Computed values

We ran r²SCAN+rVV10 on Ca3PBr3 (space group I4_132) and found that its elastic constant (C11) is 66.4 GPa, its elastic constant (C12) is 9.7 GPa and its elastic constant (C44) is 15.4 GPa.

We ran r²SCAN+rVV10 on Cu2In2Te3S (space group C2) and found that its elastic constant (C11) is 86.1 GPa, its elastic constant (C12) is 47.4 GPa, its elastic constant (C13) is 36.7 GPa, its elastic constant (C22) is 75.1 GPa, its elastic constant (C23) is 48.1 GPa and its elastic constant (C33) is 87.6 GPa.